According to PBEsol, the (101) face of tetragonal palladium sulfide (No. 131) (12.1 Å thick film) has a surface EA of 5.4 eV.